Simulation summary

Within rVV10, monoclinic violet tungsten oxide is found to have a W spin moment of 0.00 μB.